Pb3Ir4O14 (R-3m) by r2SCAN meta-GGA -> total spin moment 1.63 μB/formula unit